[DFT-PBEsol] Li₂BeZnSb₂ [P-4m2]: volume of the conventional unit cell (Z = 1) = 116.2 Å³
[hybrid DFT (HSE06)] Ga₃AlN₄ [Cm]: unit cell volume (16 atoms) = 189.0 Å³
[PW91] face-centered cubic platinum: unit cell volume = 62.70 Å³, number of atoms in the cell = 4
[optB88-vdW] AsSBr [P-1]: unit cell volume (6 atoms) = 153.5 Å³
[DFT-PBEsol] Pd₇Cu [I4/mmm]: unit cell volume (Z = 2) = 226.9 Å³
[hybrid DFT (HSE06)] Zn₂PtO₄ [Cmm2]: volume of the unit cell = 1254 Å³, number of atoms in the cell = 112
[r2SCAN+rVV10] BaLa₂O₂ [I4/mmm]: unit cell volume (Z = 2) = 333.6 Å³
[CHGNet 0.3.0 (machine-learned potential)] CuSnF₆ [P-1]: unit-cell volume (Z = 1) = 113.2 Å³, volume per atom = 14.15 Å³
[MACE-MPA-0 (machine-learned potential)] NaLiSe [Cmme]: volume of the unit cell = 317.0 Å³, number of formula units Z = 4
[DFT-PBEsol] Pd₅AuIn₄ [Immm]: unit-cell volume (20 atoms) = 370.0 Å³
[EAM (force field)] WMo₅ [P4/mmm]: unit-cell volume (6 atoms) = 94.29 Å³
[DFT (r2SCAN)] MgFeF₄ [C2/c]: unit cell volume (Z = 4) = 267.4 Å³